Simulation summary

At the DFT-r2SCAN level, ZnCu<sub>3</sub>Ni<sub>6</sub> (space group No. 8) shows a number of electrons in occupied 3d states per Ni atom of 8.9, a barycentre of the filled part of the Ni 3d band referenced to the Fermi energy of -1.92 eV, a number of electrons in occupied 3d states per Cu atom of 9.8, a barycentre of the filled part of the Cu 3d band referenced to the Fermi energy of -3.00 eV, a number of electrons in occupied 3d states per Zn atom of 10 and a barycentre of the filled part of the Zn 3d band referenced to the Fermi energy of -7.57 eV.
At the SOGGA11 level, RuRhZnSn (space group F-43m) shows a formation energy from the elements of -0.31 eV atom⁻¹.